With r²SCAN, we obtain for ScFe2CP (space group Cmcm, no. 63) a unit cell volume of 241.8 Å³ and a number of formula units Z of 4. With PBE+D3(BJ), we obtain for LuAsSe2Te2 (space group P-6m2, no. 187) a unit cell volume of 156.2 Å³ and a number of formula units Z of 1. With r2SCAN+rVV10, we obtain for SrCaTe2 (space group P4/mmm, no. 123) a unit cell volume of 138.5 Å³ and a number of formula units Z of 1. Calculations on ordered AgZnAl0.5Ga0.5Te3 (space group P1, no. 1) with r²SCAN yield a unit cell volume (12 atoms) of 360.4 Å³. With PBEsol, we obtain for Cu6In2N (space group Fm-3m, no. 225) a unit cell volume of 467.4 Å³ and a number of formula units Z of 4. Calculations on BAlPSb (space group Fmm2) with PBEsol yield a unit cell volume (Z = 16) of 1213 Å³. With MACE-MPA-0 (machine-learned potential), we obtain for Na3Ag3Sb2 (space group R-3m, no. 166) a unit cell volume (hexagonal axes, 24 atoms) of 642.6 Å³. Calculations on ScZr2Zn3 (space group P4/mmm, no. 123) with PET-MAD-S 1.6 (machine-learned potential) yield a unit cell volume of 110.5 Å³, a number of atoms in the cell of 6 and a volume per atom of 18.42 Å³. With PET-MAD-S 1.6 (machine-learned potential), we obtain for In2C3N6 (space group R32, no. 155) a unit cell volume (hexagonal axes, Z = 3) of 472.8 Å³. With HSE06, we obtain for MgScHf (space group P3m1) a unit cell volume of 70.76 Å³, a number of formula units Z of 1 and a volume per atom of 23.59 Å³. With PBEsol, we obtain for GeBi2S2Te2 (space group I-4m2, no. 119) a unit cell volume (Z = 2) of 379.8 Å³. With r2SCAN+rVV10, we obtain for antifluorite Ca2Ge a unit cell volume (12 atoms) of 363.1 Å³.